DFT results

monoclinic C8H3NOS2 (P21/c, No. 14) | r2SCAN+rVV10 | hole effective mass along a 0.93 m_e